Calculated properties

r2SCAN+U run on SrV6O11 [No. 9] finished: elastic constant (C44) = 85.7 GPa, elastic constant (C55) = 97.2 GPa, elastic constant (C66) = 64.8 GPa, elastic constant (C15) = -3.5 GPa, elastic constant (C25) = -3.3 GPa, elastic constant (C35) = 1.1 GPa
DFT (r2SCAN) run on Y4SiSeS2 [No. 10] finished: elastic constant (C44) = 69.7 GPa, elastic constant (C55) = 69.9 GPa, elastic constant (C66) = 56.3 GPa, elastic constant (C15) = -21.8 GPa, elastic constant (C25) = 20.9 GPa, elastic constant (C35) = 1.5 GPa